Simulation summary

## MgLa2O4 (I4/mmm)
PBE results
unit cell volume: 194.2 Å³
number of formula units Z: 2